Calculated properties

## hexagonal Ba4SrAl5Sn in P-6m2
r²SCAN results
energy above hull: 0.0 meV/atom
cohesive energy: 3.28 eV/atom
states at Fermi level: 0.24 per eV per atom
unenhanced Sommerfeld coefficient: 6.2 mJ/(mol K²)
density: 4.25 g/cm³
formation energy with spin-orbit coupling: -0.447 eV/atom

## monoclinic La3NiPd in P21/m
r²SCAN results
energy above hull: 36 meV/atom
cohesive energy: 4.54 eV/atom
states at Fermi level: 0.84 per eV per atom
unenhanced Sommerfeld coefficient: 9.85 mJ/(mol K²)
density: 7.12 g/cm³

## monoclinic Sr3Au3Sn in C2/m
r²SCAN results
energy above hull: 59 meV/atom
cohesive energy: 3.46 eV/atom
states at Fermi level: 0.49 per eV per atom
unenhanced Sommerfeld coefficient: 7.98 mJ/(mol K²)
density: 8.05 g/cm³
formation energy with spin-orbit coupling: -0.763 eV/atom

## trigonal IrTeSe in P3m1
r2SCAN+rVV10 results
energy above hull: 96 meV/atom
cohesive energy: 4.55 eV/atom
states at Fermi level: 0.65 per eV per atom
unenhanced Sommerfeld coefficient: 4.59 mJ/(mol K²)
density: 10.04 g/cm³
formation energy with spin-orbit coupling: -0.288 eV/atom

## tetragonal Y2Ni3AlSi4 in P-4m2
r²SCAN results
energy above hull: 14 meV/atom
cohesive energy: 5.27 eV/atom
states at Fermi level: 0.31 per eV per atom
unenhanced Sommerfeld coefficient: 7.2 mJ/(mol K²)
density: 5.37 g/cm³

## Sr2Rh2Ir in Immm
r²SCAN results
energy above hull: 37 meV/atom
cohesive energy: 4.59 eV/atom
states at Fermi level: 0.55 per eV per atom
unenhanced Sommerfeld coefficient: 6.45 mJ/(mol K²)
density: 8.50 g/cm³
formation energy with spin-orbit coupling: -0.270 eV/atom

## rhombohedral Sc4ZrAl2 in R-3m
r²SCAN results
energy above hull: 79 meV/atom
cohesive energy: 4.40 eV/atom
states at Fermi level: 0.89 per eV per atom
unenhanced Sommerfeld coefficient: 14.77 mJ/(mol K²)
density: 3.56 g/cm³

## tetragonal NbRu2Zn in P4/mmm
r²SCAN results
energy above hull: 48 meV/atom
cohesive energy: 5.40 eV/atom
states at Fermi level: 0.53 per eV per atom
unenhanced Sommerfeld coefficient: 4.96 mJ/(mol K²)
density: 10.36 g/cm³

## tetragonal Ti2VCu in P4/mmm
r²SCAN results
energy above hull: 38 meV/atom
cohesive energy: 4.53 eV/atom
states at Fermi level: 0.75 per eV per atom
unenhanced Sommerfeld coefficient: 7.08 mJ/(mol K²)
density: 5.77 g/cm³

## rhombohedral Zr2SnP in R3m
r²SCAN results
energy above hull: 66 meV/atom
cohesive energy: 5.55 eV/atom
states at Fermi level: 0.46 per eV per atom
unenhanced Sommerfeld coefficient: 4.36 mJ/(mol K²)
density: 6.50 g/cm³
formation energy with spin-orbit coupling: -1.040 eV/atom

## TlAg2PdBr8 in P2/m
r2SCAN+rVV10 results
energy above hull: 38 meV/atom
cohesive energy: 2.51 eV/atom
states at Fermi level: 0.23 per eV per atom
unenhanced Sommerfeld coefficient: 6.4 mJ/(mol K²)
density: 5.88 g/cm³
formation energy with spin-orbit coupling: -0.421 eV/atom

## orthorhombic LaIr2Al3 in Cmcm
r²SCAN results
energy above hull: 11 meV/atom
cohesive energy: 5.75 eV/atom
states at Fermi level: 0.41 per eV per atom
unenhanced Sommerfeld coefficient: 5.76 mJ/(mol K²)
density: 9.06 g/cm³
formation energy with spin-orbit coupling: -0.918 eV/atom

## orthorhombic Ca5YMg6 in Immm
r²SCAN results
energy above hull: 19 meV/atom
cohesive energy: 2.15 eV/atom
states at Fermi level: 0.76 per eV per atom
unenhanced Sommerfeld coefficient: 21.6 mJ/(mol K²)
density: 1.97 g/cm³

## tetragonal LaMgRhSn2 in P4/nmm
r²SCAN results
energy above hull: 0.0 meV/atom
cohesive energy: 4.27 eV/atom
states at Fermi level: 0.42 per eV per atom
unenhanced Sommerfeld coefficient: 4.90 mJ/(mol K²)
density: 6.90 g/cm³
formation energy with spin-orbit coupling: -0.746 eV/atom

## Ta2Co3Ni3 in Pmmm
r²SCAN results
energy above hull: 35 meV/atom
cohesive energy: 5.70 eV/atom
states at Fermi level: 0.53 per eV per atom
unenhanced Sommerfeld coefficient: 9.92 mJ/(mol K²)
density: 12.53 g/cm³
formation energy with spin-orbit coupling: -0.202 eV/atom

## tetragonal Pd5Pt4Ge4 in I4/m
r²SCAN results
energy above hull: 51 meV/atom
cohesive energy: 4.94 eV/atom
states at Fermi level: 0.27 per eV per atom
unenhanced Sommerfeld coefficient: 8.3 mJ/(mol K²)
density: 13.39 g/cm³
formation energy with spin-orbit coupling: -0.397 eV/atom